## Cu2HgSnTe2S2 (C2), at 300 K
r2SCAN+rVV10 results
frequency at which the normalised accumulated lattice thermal conductivity for 100 nm crystallites reaches 50%: 35 cm^-1
frequency at which the normalised accumulated lattice thermal conductivity for 100 nm crystallites reaches 90%: 87 cm^-1

## C24H28Nd2O26 (P-1)
r2SCAN+rVV10 results
m_h* (6° from a): 7.6 m₀
hole mass 13° off the (010) normal: 13 m₀

## Co2Ga4Mn(112) surface (P4/mmm)
r²SCAN results
remark: on (112), N next to Co and Ga, H to Co
DFT-r2SCAN reaction barrier for NH3 dissociation from the adsorbed molecular precursor: 1.04 eV
ΔE‡_diss from NH3(g) (r²SCAN): 0.19 eV
NH3 dissociation TS energy (r2SCAN): 0.193 eV

## AuSb2As (P4mm), (001) surface
the study of adsorption in HSE06 (starting from r2SCAN's structures) results
remark: on one of two sides that nearly tie
H adsorption energy (HSE06): 0.48 eV

## beta-MgMoO4, O self-interstitial (O_i)
HSE results
E(+/2+) - E_VBM: 0.41 eV
E_CBM - E(+/2+): 4.79 eV
E(0/+) - E_VBM: 1.73 eV
E_CBM - E(0/+): 3.46 eV
E(2-/0) - E_VBM: 3.20 eV
E_CBM - E(2-/0): 1.99 eV

## Mn2O8Ti3 (C2/m), at 300 K
r2SCAN+U results
cubic anharmonicity of the forces at classical thermal amplitudes as a percentage of the harmonic term: 14
% of heat-carrying phonon scattering from 4ph processes: 11
percentage of κ_lat carried by phonon coherences: 17

## monoclinic NaNiO2
vdW-DF-cx results
magnetic moment per atom: 0.25 μB/atom

## C14H17FO4 (P-1)
HSE results
calculated minimum vertical gap between the valence and conduction bands: 4.69 eV
calculated energy gap including spin-orbit interaction: 4.68 eV

## C11H17FN8O3 (P-1)
r2SCAN+rVV10 shifted to the HSE06 gap results
n_∞: 1.73
electronic contribution to the dielectric constant: 2.99
index of refraction n for 589 nm light: 1.77
zero-frequency electronic birefringence Δn(0): 0.416
birefringence (λ = 589 nm): 0.463
Abbe number V_d: 24

## O4PYb(110) surface (I4_1/amd), outermost layer 2 O, subsurface YbP
r²SCAN results
mean in-plane tensile surface stress: 1.7 N/m

## C2HgN2O2 (C2/m)
HSE06+D3 results
remark: doubtful
average electron effective mass: 2.29 m₀

## O4SSr2W (P-1)
r²SCAN results
volume per atom: 18.1 A^3/atom

## CaAl3Si (I4mm)
r²SCAN results
remark: metallic, and in good metals electrons carry most of the heat
bulk modulus divided by modulus of rigidity: 3.26
speed of sound (longitudinal): 6.03 km/s
transverse speed of sound: 2.82 km/s
average speed of sound: 3.17 km/s
Θ_D: 348 K
minimum lattice thermal conductivity: 0.88 W m-1 K-1

## ScFeRuSi2 (I-4m2)
r²SCAN results
absorption cross section per particle volume (C_abs/V) for a small sphere immersed in water, 400 to 700 nm: 16 μm²/μm³
absorption cross section per particle volume (C_abs/V) for a small sphere immersed in water, 700 to 1350 nm: 4.7 μm²/μm³

## C12H18Br4 (Cc), Br vacancy (V_Br), site 4a at 0.36 0.02 0.31
r2SCAN+rVV10 with HSE06 band edges results
ZPL (e⁻ capture at q = 0): 2.85 eV
Franck–Condon shift for electron capture at charge 0: 1.93 eV
average phonon energy ⟨ħω⟩ for electron trapping at a defect of charge 0: 56 meV
classical ΔE_b for nonradiative electron capture at charge 0: 0.11 eV
emission linewidth at 300 K for electron capture by the 0 charge state: 0.87 eV

## La2AuGe (Fm-3m), on the lattice of La2ZnGe
MS2 results
density of electronic states g(E) within roughly 0.2 eV on either side of the Fermi level: 1.127 states/eV per atom
avg. Fermi velocity v_F: 2.551 10⁵ m/s

## F8KZr2 (C2/m)
HSE results
largest sphere-integrated Zr moment magnitude: 0.24 μB

## Cl2I2In2RbTl (P2/m)
r²SCAN results
remark: doubtful
average electron effective mass: 0.46 m₀

## CsNiBr3 (P63/mmc)
r2SCAN+U+rVV10 results
paramagnetic Curie–Weiss temperature: -30 K
experimental value: Curie-Weiss temperature = -101 K

## monolayer phosphorene on TaN(100)
r2SCAN+rVV10 results
remark: the sheet didn't stay whole
interlayer distance: 2.50 Å
work function Φ of the contact: 3.11 eV
vacuum level shift on adding the 2D layer: 1.22 eV

## FNa3O9Si3Sn (C2/m)
r²SCAN results
vibrational free energy at 50 K: 81 meV atom⁻¹
vibrational free energy at 100 K: 80 meV atom⁻¹
vibrational free energy at 200 K: 71 meV atom⁻¹
vibrational free energy at 298 K: 56 meV atom⁻¹
vibrational free energy at 600 K: -24 meV atom⁻¹
vibrational free energy at 1000 K: -184 meV atom⁻¹

## Hg5S2Te3 (Imm2)
r²SCAN results
lowest ω_opt(Γ) (< 0 if imaginary): 14.00 cm^-1

## CVMo (P-3m1), 4 + 4 superlattice
PET-MAD-S 1.6 (machine-learned potential) results
E_f: -0.34 eV atom⁻¹

## Ba2CoH6Li (P-3m1)
r2SCAN shifted to the HSE06 gap results
calculated blueshift of the absorption onset from the bandgap: 0.25 eV
direct optical absorption onset E_onset at 10 μm⁻¹: 2.46 eV
direct contribution to the absorption coefficient at 589 nm: 3.8 per μm
ideal solar conversion efficiency of a 0.5 micron thick PV cell without phonon-assisted absorption: 21.7 %